DFT results

Formula; Symmetry; Theory; Remark; Result
tetragonal Be2Re2Si; #139; r2SCAN meta-GGA; -; net magnetic moment 0.00 μB/formula unit
RuCo2; P-3m1; DFT (PBEsol); "not the ground state; doubtful"; net moment 2.65 μB/formula unit